Simulation summary

| Formula | Symmetry | Theory | Remark | Result |
|---|---|---|---|---|
| Cu4FeSi2S7 | C2 | WC | not the ground state | total spin moment 4.00 μB per formula unit |
| MnTa3O6 | P63/mcm | DFT-PBE | - | magnetic moment 0.00 μB/formula unit |